[DFT (r2SCAN)] marcasite-type OsP2 (Pnnm): volume of the conventional unit cell = 88.68 Å³, number of atoms in the cell = 6
[DFT (r2SCAN)] ScPt2Si (Cmcm): volume of the conventional unit cell = 253.9 Å³, number of atoms in the cell = 16
[DFT (PBEsol)] LuScNiGa (I4/mmm): volume of the conventional unit cell = 285.4 Å³, number of formula units Z = 4
[CHGNet 0.3.0 (machine-learned potential)] Co (Fd-3m): volume of the conventional unit cell (24 atoms) = 274.0 Å³
[PET-OMAD-S (machine-learned potential)] MgNb3 (Fm-3m): volume of the conventional unit cell = 284.2 Å³, number of formula units Z = 4
[PBE+D4] CaCd2P2 (P-3m1): volume of the conventional unit cell (Z = 1) = 110.9 Å³
[DFT (PBE)] LaIn2BO6 (R32): volume of the conventional unit cell (hexagonal axes, 30 atoms) = 394.9 Å³
[r2SCAN+rVV10] Ba2PdGa (R3m): volume of the conventional unit cell (hexagonal axes, Z = 3) = 456.7 Å³, volume per atom = 38.06 Å³